With DFT-HSE06, we obtain for Sc2CuAl3 in P3m1 a unit cell volume of 108.1 Å³, a number of atoms in the cell of 6 and a volume per atom of 18.02 Å³.
Calculations on ZnSnN₂ (zinc tin nitride) in R3m with SevenNet-l3i5 (machine-learned potential) yield a unit cell volume (hexagonal axes, 12 atoms) of 169.4 Å³ and a volume per atom of 14.12 Å³.
Calculations on MgCu2TiTe4 in I-4 with DFT-HSE06 yield a unit cell volume of 462.2 Å³, a number of atoms in the cell of 16 and a volume per atom of 28.89 Å³.
Calculations on ClSbSr₂ in R3̄m with AM05 yield a unit cell volume (hexagonal axes, Z = 3) of 405.9 Å³ and a volume per atom of 33.82 Å³.
Calculations on NaO₄Ti₂ in Fd3̄m with DFT-PBEsol yield a unit cell volume (56 atoms) of 639.3 Å³ and a volume per atom of 11.42 Å³.
With GFN1-xTB (tight binding), we obtain for wurtzite GeSi in P6₃mc a unit cell volume of 92.63 Å³ and a number of formula units Z of 2.
Calculations on Ge₂Pt₅Si₃ in P4/mmm with SevenNet-0 (machine-learned potential) (remark: doubtful: it relaxed to a cell whose proportions differ from the given one's by over 8%) yield a unit cell volume (10 atoms) of 156.0 Å³ and a volume per atom of 15.60 Å³.
Calculations on CGe₂PbSi₂ in P3m1 with SevenNet-l3i5 (machine-learned potential) yield a unit cell volume of 114.0 Å³ and a number of atoms in the cell of 6.
Calculations on CdCu₅Se₄Sn₂Te₄ in P4̄2m with DFT-PBEsol yield a unit cell volume of 406.6 Å³ and a number of formula units Z of 1.
Calculations on SiTc₂Ti in Fm3̄m with DFT-r2SCAN yield a unit cell volume of 219.5 Å³, a number of formula units Z of 4 and a volume per atom of 13.72 Å³.
With DFT-r2SCAN, we obtain for B₃Ir₄ in Fmm2 a unit cell volume of 318.9 Å³, a number of atoms in the cell of 28 and a volume per atom of 11.39 Å³.
Calculations on CoFePt in I4mm with MACE-MPA-0 (machine-learned potential) (remark: doubtful: it relaxed to a cell whose proportions differ from the given one's by over 8%) yield a unit cell volume of 78.78 Å³ and a number of atoms in the cell of 6.